We ran mBJ on Li5BiO5 (C2/m) and found that its electron band mass is 0.76 m_0. We ran DFT-HSE06 on Zn$_{7}$S$_{2}$Se$_{2}$Te$_{3}$ (R3m, #160) and found that its electron band mass is 0.16 m_0. When Ag$_{2}$PdF$_{8}$ (C2/m, #12) is calculated with DFT-r2SCAN, the electron band mass is 4.30 m_0. When V$_{2}$WO$_{8}$ (Cm, #8) is calculated with DFT-PBEsol, the electron band mass is 1.18 m_0. We ran r2SCAN+SOC on CsRbThGeS4 (P2/m) and found that its electron band mass is 0.72 m_0. We ran DFT-r2SCAN on LiSr$_{2}$(CN$_{2}$)I$_{3}$ (Fd-3m, #227) and found that its electron band mass is 0.66 m_0. When SmMnTeO$_{6}$ (Cc, #9) is calculated with r2SCAN+U, the electron band mass is 7.40 m_0. We ran TASK on Fr$_{4}$NaAg$_{3}$S$_{4}$ (C2/m, #12) and found that its electron band mass is 0.64 m_0. We ran DFT-PBEsol on PbHfSiO$_{5}$ (C2/c, #15) (under biaxial strain of -0.75% in the (100) plane) (remark: doubtful) and found that its electron band mass is 1.38 m_0. We ran DFT-r2SCAN on RaSrO$_{2}$ (R-3m, #166) and found that its electron band mass is 0.52 m_0. We ran r2SCAN+U on Rb$_{2}$MnZr$_{3}$O$_{8}$ (R3m, #160) and found that its electron band mass is 2.20 m_0. When Ti$_{9}$SnO$_{20}$ (C2/m, #12) is calculated with DFT-r2SCAN, the electron band mass is 2.10 m_0. When CeCuOSe (P4/nmm, #129) is calculated with DFT-r2SCAN, the electron band mass is 1.20 m_0. We ran r2SCAN+rVV10 on SbI$_{5}$Cl$_{6}$ (P-1, #2) and found that its electron band mass is 1.60 m_0. We ran r2SCAN+rVV10 on RhS$_{2}$O$_{6}$F$_{2}$ (P-1, #2) and found that its electron band mass is 14.00 m_0. When MgFeCrO$_{4}$ (Imma, #74) is calculated with r2SCAN+U, the electron band mass is 2.50 m_0. When NiAu$_{2}$GeO$_{4}$ (P2/m, #10) is calculated with r2SCAN+U, the electron band mass is 0.51 m_0. We ran r2SCAN+rVV10 on Li(NH$_{3}$)$_{2}$Cl (C2/c, #15) and found that its electron band mass is 0.58 m_0. We ran r2SCAN+rVV10 on C16H12N2O3 (P-1) and found that its electron band mass is 2.90 m_0. We ran r2SCAN+rVV10 on K2Pd3PtSe6 (R-3m) and found that its electron band mass is 0.61 m_0. When Rb$_{4}$GaBr$_{5}$ (I4, #79) is calculated with r2SCAN+rVV10, the electron band mass is 0.71 m_0. When Na$_{4}$LiIO$_{6}$ (C2/m, #12) is calculated with DFT-r2SCAN, the electron band mass is 0.57 m_0. When Rb$_{2}$MgTiS$_{4}$ (I-4, #82) is calculated with r2SCAN+rVV10, the electron band mass is 2.10 m_0. We ran r2SCAN+rVV10 on C$_{12}$H$_{8}$N$_{2}$O$_{5}$ (C2/c, #15) and found that its electron band mass is 3.60 m_0. When RbZnAs (P63/mmc) is calculated with r2SCAN+D3(BJ), the electron band mass is 0.09 m_0. We ran DFT-PBEsol on BaSrCa4P4 (C2/m) (remark: doubtful) and found that its electron band mass is 0.63 m_0. When RbIrSe$_{2}$ (R3m, #160) is calculated with DFT-r2SCAN, the electron band mass is 0.36 m_0. We ran r2SCAN+D3(BJ) on Sr$_{2}$Ca$_{4}$TeS$_{5}$ (C2, #5) (remark: doubtful) and found that its electron band mass is 0.43 m_0. When Co$_{10}$Ge$_{3}$O$_{16}$ (R-3m, #166) is calculated with r2SCAN+U, the electron band mass is 0.35 m_0. When SrY$_{2}$TiN$_{4}$ (Cmcm, #63) is calculated with DFT-r2SCAN, the electron band mass is 0.48 m_0. When PbP$_{2}$O$_{6}$ (C2/m, #12) is calculated with LDA+U (remark: doubtful), the electron band mass is 0.60 m_0. We ran DFT-r2SCAN on CmHSe (P-6m2) and found that its electron band mass is 0.46 m_0.